compound	space group	system	functional	ε(0)	experiment
Sr3As10P4	P2_1/c, #14	-	r²SCAN+rVV10	14.5	-
AlN	-	uniaxial strain ∥ [11-20]: +0.75%	DFT (PBEsol)	8.7	unstrained AlN (2H, P63mc): static permittivity 8.5
ordered Mg0.25Cd0.5Zn0.25S	Pm, #6	-	r²SCAN+D4	8.0	-
BaCaSi	Pnma, #62	-	r2SCAN meta-GGA	30.1	-